Calculated properties

Compound	Symmetry	Theory	Result
cubic Cs₂CaHgF₆	Fm3̄m, No. 225	PW91	cell volume 778.6 Å³; number of formula units Z 4
bcc elemental iron	-	BLYP	unit-cell volume (2 atoms) 23.72 Å³; volume per atom 11.86 Å³